r²SCAN predicts that tetragonal VWMoPd (I4mm) has a volume of the unit cell of 478.4 Å³, a number of formula units Z of 8 and a volume per atom of 14.95 Å³.

r²SCAN gives monoclinic Ti$_4$Cu$_3$Zn$_2$ (C2/m) a unit-cell volume of 259.2 Å³ and a number of formula units Z of 2.

GGA-PBEsol predicts that thiospinel FeNi$_2$S$_4$ has a unit cell volume (Z = 8) of 793.5 Å³.

r²SCAN predicts that Cu2Co2TeO6 (C2/m) has a unit cell volume (Z = 2) of 283.6 Å³.

r²SCAN gives YB6 (P4/mmm) a cell volume V of 137.1 Å³ and a number of atoms in the cell of 14.

r²SCAN gives Rh3CuAl2 (P3m1) a unit cell volume (Z = 1) of 81.29 Å³ and a volume per atom of 13.55 Å³.

SCAN0 gives trigonal Sc$_2$InAl$_3$N$_6$ (P-3m1) a volume of the unit cell of 118.3 Å³ and a number of formula units Z of 1.

GGA-PBE predicts that monoclinic Cu$_2$ScAlO$_4$ (C2/m) has a unit cell volume of 187.2 Å³ and a number of atoms in the cell of 16.

GGA-PBEsol gives monoclinic Y$_2$AuP$_2$O (C2/m) a unit cell volume of 431.6 Å³ and a number of atoms in the cell of 24.

DFT-LDA predicts that trigonal ZrSeTe (P3m1) has a cell volume of 77.32 Å³ and a number of atoms in the cell of 3.

HSEsol gives CuGaTe2 (Cm) a volume of the unit cell of 214.2 Å³ and a number of atoms in the cell of 8.

HSE gives monoclinic Mg$_2$AgAu$_3$Cd$_{10}$ (Cm) a volume of the unit cell of 659.3 Å³ and a number of formula units Z of 2.

GGA-PBEsol predicts that monoclinic Ag$_2$HgSnS$_3$Se (Pc) has a cell volume of 400.6 Å³ and a number of formula units Z of 2.

r²SCAN predicts that NbCo3NiAg (R3m) (remark: doubtful) has a unit cell volume (hexagonal axes, Z = 3) of 229.5 Å³.

r²SCAN gives monoclinic Cs$_4$ZnO$_3$ (P2$_1$/c) a cell volume V of 848.6 Å³ and a number of formula units Z of 4.

r²SCAN-L gives rutile germanium(IV) oxide a cell volume V of 56.80 Å³, a number of atoms in the cell of 6 and a volume per atom of 9.467 Å³.

PET-OMAD-S (machine-learned potential) gives LiZrRuAs (F-43m) a unit-cell volume (16 atoms) of 235.5 Å³ and a volume per atom of 14.72 Å³.

r²SCAN+U predicts that triclinic Li$_7$W$_5$O$_{16}$ (P1) has a volume of the unit cell (Z = 1) of 299.3 Å³ and a volume per atom of 10.69 Å³.

r²SCAN gives orthorhombic SrLu$_2$O$_4$ (strontium lutetium oxide) (Cmcm) a cell volume (Z = 4) of 397.0 Å³.

r²SCAN predicts that ZnIrF6 (R-3) has a unit cell volume (hexagonal axes) of 298.3 Å³ and a number of formula units Z of 3.

MS-PBEl predicts that TiRu5Al4 (P4/mmm) has a cell volume V of 135.9 Å³ and a number of atoms in the cell of 10.

GGA-PBEsol predicts that orthorhombic Pd$_3$Au$_3$Sn$_2$ (Pmm2) has a volume of the unit cell (8 atoms) of 135.5 Å³ and a volume per atom of 16.94 Å³.

MACE-MPA-0 (machine-learned potential) gives monoclinic Ag$_5$Cl$_4$Br (C2/m) a cell volume V of 456.7 Å³ and a number of formula units Z of 2.

r²SCAN gives orthorhombic Ni$_4$GaN (Cmmm) a cell volume (24 atoms) of 250.6 Å³ and a volume per atom of 10.44 Å³.